We ran r2SCANh on Mg3Ga2O6 in R3m, rhombohedral (-1.6% (0001) biaxial strain) and found that its computed smallest direct gap is 4.415 eV.
When YSc2O4 in Cmcm, orthorhombic is calculated with PBEsol, the shear modulus μ is 100 GPa and the Young's modulus E is 254 GPa.
When Zr2CoSn2 in C2/m, monoclinic is calculated with r2SCAN, the Zr 4d PDOS at EF (states/eV/Zr atom) is 0.50, the Co 3d PDOS at EF (states/eV/Co atom) is 0.55, the Sn 5s PDOS at EF (states/eV/Sn atom) is 0.011 and the Sn 5p PDOS at EF (states/eV/Sn atom) is 0.13.
When La2Ni3Zn2 in C2/m is calculated with r2SCAN, the electric field gradient Vzz at La is 8.94 ×10²¹ V/m², the EFG asymmetry (La) is 0.06, the magnitude of CQ(La) is 44.5 MHz, the highest ν_NQR(La) is 9.54 MHz, the electric field gradient Vzz at Zn is 4.56 ×10²¹ V/m² and the EFG asymmetry (Zn) is 0.81.
We ran r2SCAN+SOC on Sr2OIBr in Ima2, orthorhombic and found that its atomic volume is 30 Å^3/atom.
When monoclinic strontium chromate (at the r2SCAN geometry) is calculated with CAM-B3LYP, the computed bandgap energy is 7.5 eV. Experiment gives it a band gap of 2.44 eV.
When Bi2O2Se (103) [I4/mmm] covered by InGaAs2 (112) [P-4m2] [zincblende (110)] is calculated with r2SCAN+rVV10 with HSE06 band edges, the barrier height for holes going from InGaAs2 to Bi2O2Se is 0.755 eV.
We ran r2SCAN on SrMg2Au2Ge2 in R-3m, rhombohedral and found that its average Sr Bader charge is 1.41 e, its average Mg Bader charge is 1.58 e, its average Au Bader charge is -1.80 e and its average Ge Bader charge is -0.49 e.